Simulation summary

We ran r²SCAN with spin–orbit coupling on IrNi4Co4 in I4/mmm, No. 139 and found that its magnetic anisotropy constant K is -0.84 MJ/m³, its anisotropy energy E_ani is -0.065 meV per magnetic atom and its spin magnetisation is 1.30 T. When ScNi2Pt in P4/mmm is calculated with r2SCAN, the bare Drude plasma energy is 4.10 eV, the lowest of the three principal unscreened plasma energies is 3.98 eV, the energy of the lowest-lying plasmon is 11.62 eV, the solar absorptance at zero transmittance is 41 %, the visible transmittance T_vis at a film thickness of 10 nm is 12 % and the spectral width of the indefinite-permittivity range is 0.00 eV. When MoTa3C4 in I4/mmm, No. 139 is calculated with PBEsol, the elastic constant C33 is 766.6 GPa, the elastic constant C44 is 166.3 GPa, the Poisson's ratio from the Hill-averaged bulk and shear moduli is 0.242, the polycrystalline longitudinal elastic wave velocity vl is 6.926 km/s, the polycrystalline shear wave velocity is 4.042 km/s and the elastic Debye temperature θD is 604.7 K. We ran r2SCAN on Sn2IrCoNb2 in Pm, No. 6 and found that its electron effective mass along a direction 5° from [001] is 0.32 mₑ and its electron effective mass perpendicular to that direction is 0.30 mₑ.